When rutile SnO2 in P42/mnm, no. 136 is calculated with PET-MAD-S 1.6 (machine-learned potential), the volume of the conventional unit cell is 72.52 Å³ and the number of formula units Z is 2. We ran PET-MAD-S 1.6 (machine-learned potential) on K4AgAuSb2 in C2/m, no. 12 and found that its volume of the conventional unit cell (Z = 2) is 544.1 Å³.